- Cr5SnSe8 (space group Cm): r2SCAN meta-GGA vibrational entropy S_vib at T = 50 K 63 J/(mol K), vibrational entropy S_vib at T = 100 K 178 J/(mol K), vibrational entropy S_vib at T = 200 K 367 J/(mol K), vibrational entropy S_vib at T = 298 K 494 J/(mol K), vibrational entropy S_vib at T = 600 K 731 J/(mol K), vibrational entropy S_vib at T = 1000 K 909 J/(mol K)
- CoPt2Cu2Al (space group Fmm2): PBEsol+DMFT Sommerfeld coefficient 29.406 mJ/(mol K²)